Calculated properties

r2SCAN with the coupling to phonons gives MoRh2Zn in P4/mmm a r2SCAN Sommerfeld coefficient of 8.11 mJ/(mol K²).

r2SCAN+U predicts that Ca4FeO5 in C2 has a volume per atom of 13.0 Å³ per atom.